Simulation summary

We ran r2SCAN meta-GGA on SrRuRhSi2 (I-4m2) and found that its energy above hull is 0.0 meV/atom, its cohesive energy is 5.45 eV/atom, its states at Fermi level is 0.40 per eV per atom, its unenhanced Sommerfeld coefficient is 4.70 mJ/(mol K²) and its density is 6.37 g/cm³.